Computed values

At the DFT-r2SCAN level, tetragonal HfTiRuRh in P4mm shows a states at the Fermi level of 0.67 per eV per atom.
At the DFT-r2SCAN level, Y2RhPtGa4 in Amm2 shows a states at the Fermi level of 0.49 per eV per atom.
According to r2SCAN+rVV10, Tl2In2Se3 in C2/m has a states at the Fermi level of 0.008 per eV per atom.
According to r2SCAN+rVV10, orthorhombic Sr2ZnP in Amm2 has a states at the Fermi level of 0.32 per eV per atom.
According to DFT-r2SCAN, tetragonal La5Ru2Pd in I4/mcm has a states at the Fermi level of 0.68 per eV per atom.
At the r2SCAN+rVV10 level, tetragonal AgCuHgGeSe4 in I-4 shows a states at the Fermi level of 0.005 per eV per atom.
At the DFT-r2SCAN level, tetragonal Y5Ag2Sb in I4/mcm shows a states at the Fermi level of 0.85 per eV per atom.
At the DFT-r2SCAN level, hexagonal Ba4Al3Ge5 in P-6m2 shows a states at the Fermi level of 0.41 per eV per atom.
According to DFT-r2SCAN, trigonal Mg2Pd4In3 in P-3m1 has a states at the Fermi level of 0.33 per eV per atom.
According to DFT-r2SCAN, LaNi2RuGa4 in R-3m has a states at the Fermi level of 0.48 per eV per atom.
At the r2SCAN+rVV10 level, tetragonal La8GeAs5 in I-4 shows a states at the Fermi level of 1.04 per eV per atom.
According to r2SCAN+rVV10, tetragonal La2Y2CSb2 in I4/mmm has a states at the Fermi level of 0.82 per eV per atom.
According to DFT-r2SCAN, tetragonal CaSc3Ru2 in P4/mmm has a states at the Fermi level of 0.54 per eV per atom.
At the DFT-r2SCAN level, Y9Pt13 in C2/m shows a states at the Fermi level of 0.34 per eV per atom.
At the r2SCAN+rVV10 level, tetragonal Ca2BiSb2 in P4/mbm shows a states at the Fermi level of 0.53 per eV per atom.
At the DFT-r2SCAN level, cubic ScCo4Cu in F-43m shows a states at the Fermi level of 0.74 per eV per atom.